Computed values

We ran DFT-PBE on TiCs2Se3 (C2/m, no. 12) and found that its net spin moment is 0.0 μ_B/atom.

We ran DFT (r2SCAN) on Pt2ZrMg (P4/mmm, no. 123) and found that its net spin moment is 0.0 μ_B/atom.

When NaCs2BP2 (Immm, no. 71) is calculated with DFT (r2SCAN), the net spin moment is 0.0 μ_B/atom.

We ran r2SCAN+rVV10 on Pd2SCl2 (I4_1/amd, no. 141) and found that its net spin moment is 0.0 μ_B/atom.

When Cr2ScK4F12 (Cm, no. 8) is calculated with r2SCAN+U, the net spin moment is 0.0 μ_B/atom.

We ran DFT-PBE on IrScSi2 (Pnma, no. 62) and found that its net spin moment is 0.0 μ_B/atom.

When CrSO4 (C2/c) is calculated with r2SCAN+rVV10, the net spin moment is 0.0 μ_B/atom.

When LiSb2 (P4/mmm, no. 123) is calculated with DFT (r2SCAN), the net spin moment is 0.0 μ_B/atom.

When Hf2PS2 (P6_3/mmc, no. 194) is calculated with r2SCAN+rVV10, the net spin moment is 0.0 μ_B/atom.

We ran r2SCAN+rVV10 on Cu2MgSnSe4 (I-42m) and found that its net spin moment is 0.0 μ_B/atom.

When Ag2FeSnSe4 (Pmn21) is calculated with r2SCAN+rVV10, the net spin moment is 0.0 μ_B/atom.

We ran r2SCAN+rVV10 on Sc2PtSrS6 (P-1, no. 2) and found that its net spin moment is 0.0 μ_B/atom.

When Tc2WTi (I4/mmm, no. 139) is calculated with DFT (r2SCAN), the net spin moment is 0.0 μ_B/atom.

When anti-CdCl2-type caesium oxide (R-3m, no. 166) is calculated with DFT-PBEsol, the net spin moment is 0.0 μ_B/atom.

When Zn2GeS4 (I-42m, no. 121) is calculated with r2SCAN+rVV10, the net spin moment is 0.0 μ_B/atom.

We ran r2SCAN+rVV10 on AlBeF5 (Cmc2_1, no. 36) and found that its net spin moment is 0.0 μ_B/atom.

We ran r2SCAN+rVV10 on AgTlCs2Cl6 (Fm-3m, no. 225) and found that its net spin moment is 0.0 μ_B/atom.

When BiLi4S2Br3 (R-3m, no. 166) is calculated with r2SCAN+D4, the net spin moment is 0.0 μ_B/atom.

When HgAs2 (P63/mmc) is calculated with HSE06+D3, the net spin moment is 0.0 μ_B/atom.

When TaBiSrO6 (P312, no. 149) is calculated with DFT-PBE, the net spin moment is 0.0 μ_B/atom.

When MoKO3 (Pm-3m, no. 221) is calculated with DFT (r2SCAN) (remark: the magnetic order is undecided), the net spin moment is 0.0 μ_B/atom.

We ran DFT (r2SCAN) on Al2Mg2Ba (I4/mmm, no. 139) and found that its net spin moment is 0.0 μ_B/atom.

When CuCsCl5 (C2/c, no. 15) is calculated with DFT-PBE, the net spin moment is 0.1 μ_B/atom.

We ran DFT (r2SCAN) on ThY2C3 (P-3m1, no. 164) (remark: the magnetic order is undecided) and found that its net spin moment is 0.3 μ_B/atom.

When PdNa2C2 (P4/mmm, no. 123) is calculated with DFT (r2SCAN), the net spin moment is 0.0 μ_B/atom.

We ran DFT-PBE on Co2Mn2C (P4/mmm, no. 123) and found that its net spin moment is 0.5 μ_B/atom.

When CsAsSO6 (Cmcm, no. 63) is calculated with r2SCAN+rVV10, the net spin moment is 0.0 μ_B/atom.

When NiMnF6 (R-3) is calculated with r2SCAN+rVV10 (remark: the magnetic order is undecided), the net spin moment is 0.1 μ_B/atom. Measurements on NiMnF6 (R-3) find a saturation moment per atom of 0.569 μB (LiSbF6 type, 4.2 K, magnetization vs 1/H).

We ran DFT (r2SCAN) on RuK2Sb2 (Ibam, no. 72) and found that its net spin moment is 0.0 μ_B/atom.

When NaMgVO4 (Cmcm) is calculated with DFT (r2SCAN), the net spin moment is 0.0 μ_B/atom.

When Au2PtCs4 (I-42d, no. 122) is calculated with DFT (r2SCAN), the net spin moment is 0.0 μ_B/atom.

We ran r2SCAN+rVV10 on Ba4NaAs3O (I4/mcm, no. 140) and found that its net spin moment is 0.0 μ_B/atom.